tetragonal lead titanate (100) with a PtSn(10-11) overlayer by r2SCAN+rVV10 (remark: this method failed a lab check: work of separation) => W_sep 0.963 J m⁻²
In3Al3P5Bi in Cm, monoclinic by PET-OMat-S (machine-learned potential) => E_f -0.28 eV/atom
MgBeSn2As4 in I-4, tetragonal by an optimally tuned hybrid with spin-orbit coupling => calculated band gap E_g 1.22 eV
TlPuHF6 in P1, triclinic by r2SCAN meta-GGA => energy above the ground-state hull 84 meV per atom, energy of cohesion 4.36 eV/atom, crystal density 6.23 g/cm³, ΔE_f with SOC -2.919 eV/atom
Be12SiB6 in P3m1, trigonal, wavelength: 633, thickness: 10 by GGA-PBEsol => a* 12, yellowness (b*) -7, metric chroma (C*) 14, solar absorptance α_s (flat surface) 51 %, visible light transmission (VLT) at 10 nm film thickness 68 %, energy width of the hyperbolic regime 0.00 eV
BaEuZnTe3 in Cmcm, orthorhombic by r2SCAN+rVV10 => intraband plasma frequency 0.36 eV, v_F,rms 1.70 ×10⁵ m/s, minimum unscreened plasma frequency 0.26 eV, maximum plasma energy ħω_p 0.49 eV, resistivity × MFP along the best axis 585 ×10⁻¹⁶ Ω m², transport spin polarisation 87 %
CdMg6S7 in R3m, rhombohedral by SevenNet-0 (machine-learned potential) => min. optical phonon freq. at Γ (imag. as negative) 33.89 cm-1
RhF3 in R-3c, rhombohedral, sulfur substituting for fluorine by r2SCAN with HSE06 band edges => ε(0/-) − E_v 2.85 eV
3R-CuScO2, carbon substituting for oxygen by r2SCAN with HSE06 band edges => ε(-/2-) − E_v 2.29 eV, E_c − ε(-/2-) 1.31 eV
Na2Sn(OH)6 in R-3, rhombohedral by r2SCAN+rVV10 => second-order elastic constant C11 84.2 GPa, second-order elastic constant C12 26.9 GPa, second-order elastic constant C13 11.6 GPa, second-order elastic constant C33 68.6 GPa, second-order elastic constant C44 17.4 GPa, second-order elastic constant C14 0.1 GPa
BaTlO6I in P312, trigonal by MACE-MPA-0 (machine-learned potential) (remark: without LO-TO splitting) => highest Γ-point phonon frequency 629 cm-1
MgPbSe2 in I-42d, tetragonal by r2SCAN meta-GGA => m_e* 0.47 mₑ